At the r²SCAN level, Ti2GeC MAX phase (remark: metallic, and in good metals electrons carry most of the heat) shows an electronic thermal conductivity by Wiedemann Franz at 300 K of 39 W/(m K), a bulk over shear modulus of 1.46, a longitudinal sound speed of 7.52 km/s, a transverse sound speed of 4.50 km/s, a mean sound speed of 4.98 km/s, a Debye temperature of 626 K and a minimum lattice thermal conductivity of 1.6 W/(m K). Experiment gives it a Debye temperature of 728 K (211 MAX phase, from elastic constants).
According to r²SCAN, YZrZn2 (P4/mmm, tetragonal) (remark: metallic, and in good metals electrons carry most of the heat) has an electronic thermal conductivity by Wiedemann Franz at 300 K of 13 W/(m K), a Debye temperature of 303 K and a minimum lattice thermal conductivity of 0.72 W/(m K).